Computed values

Calculations on CeMoBO6 in P21/c with harmonic phonons (r²SCAN+U, with PBEsol+U's Born charges) yield an average phonon frequency (r2SCAN+U) of 452 cm⁻¹, a highest r2SCAN+U phonon frequency of 1455 cm⁻¹, a zero-point energy (r2SCAN+U) of 84.1 meV/atom and a CV at 298 K (harmonic, r²SCAN+U) of 154.8 J/(mol K).
Calculations on monoclinic MnNiLi3O5 in P2/c, monoclinic with harmonic phonons (r²SCAN+U, with PBEsol+U's Born charges) yield an average phonon frequency (r2SCAN+U) of 401 cm⁻¹, a highest r2SCAN+U phonon frequency of 725 cm⁻¹, a zero-point energy (r2SCAN+U) of 74.6 meV/atom and a CV at 298 K (harmonic, r²SCAN+U) of 182 J/(mol K).
Calculations on trigonal CoLi3F5 in P3, trigonal with harmonic phonons (r²SCAN+U, with PBEsol+U's Born charges) yield an average phonon frequency (r2SCAN+U) of 306 cm⁻¹, a highest r2SCAN+U phonon frequency of 635 cm⁻¹, a zero-point energy (r2SCAN+U) of 56.9 meV/atom and a CV at 298 K (harmonic, r²SCAN+U) of 185.4 J/(mol K).